- cubic Sc2O3 (Ia-3), interstitial Mg: r2SCAN with HSE06 band edges (remark: further charges may be stable) trap level Et − Ev (2+/1+) 4.63 eV, trap depth Ec − Et (2+/1+) 1.06 eV, trap level Et − Ev (1+/0) 4.97 eV, donor ionization energy (1+/0) 0.72 eV
- ordered Mg₀.₅Hg₀.₅Se (P3m1, no. 156), V_Mg: HSE06 hybrid DFT trap level Et − Ev (2+/2-) 0.59 eV, trap depth Ec − Et (2+/2-) 0.55 eV
- wurtzite InAs, Se_As: HSE06 hybrid DFT trap level Et − Ev (1+/0) 0.47 eV, donor ionization energy (1+/0) 0.00 eV
- monoclinic HfO2 (P21/c), In on Hf's site next to S on O's site: HSE06 hybrid DFT (remark: a level of In_Hf–S_O may be missing) trap level Et − Ev (3+/1+) 1.83 eV, trap depth Ec − Et (3+/1+) 3.86 eV, trap level Et − Ev (1+/1-) 2.18 eV, trap depth Ec − Et (1+/1-) 3.51 eV
- CdGeAsP (I2₁2₁2₁, no. 24), O_As: HSE06 hybrid DFT trap level Et − Ev (1+/1-) 0.60 eV, trap depth Ec − Et (1+/1-) 0.46 eV
- BaPd₂S₄ (P2₁/m, no. 11), F_S, site 2e at 0.8 0.25 0.51: r2SCAN with HSE06 band edges trap level Et − Ev (1+/0) 0.16 eV, donor ionization energy (1+/0) 1.62 eV, acceptor ionization energy (0/1-) 0.93 eV, trap depth Ec − Et (0/1-) 0.85 eV
- Sr2TiO3F2 (P4/nmm), Sr vacancy, site 2c at 0.25 0.25 0.4: DD-RSH-CAM acceptor ionization energy (0/1-) 1.62 eV, trap depth Ec − Et (0/1-) 4.52 eV, trap level Et − Ev (1-/2-) 1.94 eV, trap depth Ec − Et (1-/2-) 4.21 eV
- BaZr(BO₃)₂ (R-3, no. 148), Si_B: DD-RSH-CAM trap level Et − Ev (1+/0) 5.03 eV, donor ionization energy (1+/0) 3.14 eV, acceptor ionization energy (0/1-) 5.64 eV, trap depth Ec − Et (0/1-) 2.53 eV
- ordered Mg₀.₇₅Hg₀.₂₅O (Cmmm, no. 65), Li_Mg, site 4f at 0.25 0.25 0.5: r2SCAN with HSE06 band edges (remark: further charges may be stable) acceptor ionization energy (0/1-) 0.53 eV, trap depth Ec − Et (0/1-) 1.61 eV
- β-Ga₂O₃, S_O–V_O: HSE06 hybrid DFT trap level Et − Ev (4+/2+) 1.11 eV, trap depth Ec − Et (4+/2+) 3.07 eV, trap level Et − Ev (2+/0) 2.99 eV, trap depth Ec − Et (2+/0) 1.19 eV
- Nb₂O₂(Se₂O₅)(SeO₃)₂ (Pc, no. 7), N_O, site 2a at 0.18 0.01 0.05: HSE06 hybrid DFT trap level Et − Ev (3+/2+) 0.74 eV, trap depth Ec − Et (3+/2+) 2.98 eV
- ThNBr (P4/nmm, no. 129), N_Br: DD-RSH-CAM (remark: further charges may be stable) trap level Et − Ev (1+/0) 1.71 eV, donor ionization energy (1+/0) 2.44 eV, trap level Et − Ev (0/2-) 2.92 eV, trap depth Ec − Et (0/2-) 1.23 eV
- melt-quenched amorphous O₆₀Al₄₀, B_Al, mean over sites: HSE06 hybrid DFT (remark: this method failed its lab check; a learned potential made the glass; often metastable; the carrier often lies away from the defect) acceptor ionization energy (0/1-) 5.93 eV, trap depth Ec − Et (0/1-) -0.47 eV
- ordered Mg₀.₅Cd₀.₅Se (P3m1, no. 156), Cd_Se, site 1a at 0 0 0.63: r2SCAN+rVV10 with HSE06 band edges trap level Et − Ev (2+/1+) 1.56 eV, trap depth Ec − Et (2+/1+) 0.80 eV, trap level Et − Ev (1+/0) 1.72 eV, donor ionization energy (1+/0) 0.64 eV